Computed values

Crystal	Space group	Method	Result
La4SeBr5	C2/m, no. 12	r2SCAN+rVV10	conventional cell volume 648.0 Å³; number of atoms in the cell 20
Nb3Ag	P4/nmm, no. 129	HSE12	cell volume 142.2 Å³; number of atoms in the cell 8; volume per atom 17.77 Å³
CuNiZn2	P4/mmm, no. 123	PBEsol	volume of the conventional unit cell (Z = 1) 47.62 Å³; volume per atom 11.91 Å³
V3Sn	P4/mmm, no. 123	r2SCAN	unit cell volume 60.56 Å³; number of atoms in the cell 4; volume per atom 15.14 Å³